{"formula": "Al3AgZr4", "sg": "Pmmm, No. 47", "xc": "PET-OMAD-S (machine-learned potential)", "unit cell volume [Å³]": 150.9, "number of atoms in the cell": 8}
{"formula": "BaTl2", "sg": "Imma", "xc": "DFT (r2SCAN)", "cell volume (Z = 4) [Å³]": 412.0, "volume per atom [Å³]": 34.33}
{"formula": "cubic scandium nitride", "xc": "PW91", "cell volume V [Å³]": 91.34, "number of formula units Z": 4}
{"formula": "MoV3O6", "sg": "R3, No. 146", "xc": "DFT (r2SCAN)", "remark": "doubtful", "volume of the unit cell (hexagonal axes, 30 atoms) [Å³]": 308.0}
{"formula": "Si2C3", "sg": "C2/m, No. 12", "xc": "DFT (PBEsol)", "unit cell volume [Å³]": 196.9, "number of formula units Z": 4}
{"formula": "Mg2SSe", "sg": "I-42d, No. 122", "xc": "DFT-LDA", "volume of the conventional unit cell [Å³]": 375.8, "number of atoms in the cell": 16}
{"formula": "SnZr2Mg", "sg": "P4/mmm, No. 123", "xc": "DFT (r2SCAN)", "volume of the unit cell [Å³]": 87.00, "number of atoms in the cell": 4}
{"formula": "pyrite-type silicon diphosphide", "xc": "optB88-vdW", "volume of the conventional unit cell [Å³]": 192.5, "number of atoms in the cell": 12, "volume per atom [Å³]": 16.04}
{"formula": "lutetium niobate (LuNbO4)", "sg": "P-4m2, No. 115", "xc": "DFT (PBEsol)", "conventional cell volume [Å³]": 66.36, "number of atoms in the cell": 6}
{"formula": "manganese(III) oxide (Mn2O3)", "sg": "Pmma, No. 51", "xc": "DFT (r2SCAN)", "unit cell volume (10 atoms) [Å³]": 100.4, "volume per atom [Å³]": 10.04}
{"formula": "Mn2CrI6", "sg": "C2/m, No. 12", "xc": "rev-vdW-DF2", "volume of the conventional unit cell [Å³]": 588.5, "number of formula units Z": 2}
{"formula": "Hf2S2SeTe", "sg": "P3m1, No. 156", "xc": "r2SCAN+rVV10", "unit cell volume [Å³]": 150.2, "number of formula units Z": 1}
{"formula": "AlGd2Si2", "sg": "Immm, No. 71", "xc": "DFT (r2SCAN)", "unit-cell volume (10 atoms) [Å³]": 208.0}
{"formula": "Pt6PdNiGe4", "sg": "Pm, No. 6", "xc": "SOGGA", "remark": "doubtful: it relaxed to a cell whose proportions differ from the given one's by over 8%", "unit cell volume (12 atoms) [Å³]": 176.7}
{"formula": "HoOI", "sg": "P4/nmm, No. 129", "xc": "DFT (r2SCAN)", "unit cell volume [Å³]": 145.1, "number of atoms in the cell": 6}
{"formula": "zinc-blende AlAs", "sg": "F-43m", "xc": "r2SCAN+D4", "unit-cell volume [Å³]": 181.3, "number of atoms in the cell": 8}
{"formula": "Zr2TiS3H3I3", "sg": "Cm", "xc": "DFT-LDA", "conventional cell volume (24 atoms) [Å³]": 423.4, "volume per atom [Å³]": 17.64}
{"formula": "Hf4P3O", "sg": "Cmmm, No. 65", "xc": "DFT (PBEsol)", "unit-cell volume (16 atoms) [Å³]": 255.4}
{"formula": "ZnPd2Ni4Mo", "sg": "P-4m2, No. 115", "xc": "DFT (r2SCAN)", "unit cell volume [Å³]": 99.82, "number of atoms in the cell": 8, "volume per atom [Å³]": 12.48}
{"formula": "CrPdNaF6", "sg": "R3, No. 146", "xc": "r2SCAN+U", "unit cell volume (hexagonal axes) [Å³]": 366.4, "number of atoms in the cell": 27, "volume per atom [Å³]": 13.57}
{"formula": "AlInGaN3", "sg": "C2/m, No. 12", "xc": "DFT (PBEsol)", "cell volume [Å³]": 242.8, "number of atoms in the cell": 24}
{"formula": "Pb5Cd3O8", "sg": "Cm, No. 8", "xc": "hybrid DFT (HSE06)", "unit cell volume [Å³]": 584.9, "number of formula units Z": 2, "volume per atom [Å³]": 18.28}
{"formula": "GaKSe2", "sg": "I4/mcm, No. 140", "xc": "r2SCAN+rVV10", "volume of the conventional unit cell [Å³]": 409.0, "number of atoms in the cell": 16}
{"formula": "Ni7PdIn4", "sg": "P-6m2", "xc": "MACE-MPA-0 (machine-learned potential)", "cell volume V [Å³]": 175.7, "number of atoms in the cell": 12}
{"formula": "KCaYCl6", "sg": "P-31c", "xc": "r2SCAN+rVV10", "cell volume (18 atoms) [Å³]": 547.9}
{"formula": "MgAg2ZrSe4", "sg": "I-4", "xc": "DFT (r2SCAN)", "conventional cell volume [Å³]": 439.1, "number of formula units Z": 2}
{"formula": "SnCo2KF9", "sg": "C2/c, No. 15", "xc": "PBE+U", "unit cell volume (52 atoms) [Å³]": 744.6}
{"formula": "PbMnSc", "sg": "P4/nmm, No. 129", "xc": "hybrid DFT (HSE06)", "unit cell volume [Å³]": 134.2, "number of formula units Z": 2}
{"formula": "GaAlP2", "sg": "Pmc21", "xc": "DFT (PBEsol)", "unit-cell volume [Å³]": 162.4, "number of formula units Z": 2}
{"formula": "KNaCoF4", "sg": "Fmm2", "xc": "SevenNet-l3i5+D3(BJ) (machine-learned potential)", "unit cell volume [Å³]": 403.7, "number of atoms in the cell": 28}
{"formula": "CsHF", "sg": "I4/mmm, No. 139", "xc": "r2SCAN+rVV10", "unit cell volume (12 atoms) [Å³]": 264.8, "volume per atom [Å³]": 22.07}
{"formula": "In4Cr", "sg": "Im-3m, No. 229", "xc": "hybrid DFT (HSE06)", "unit-cell volume [Å³]": 234.3, "number of atoms in the cell": 10}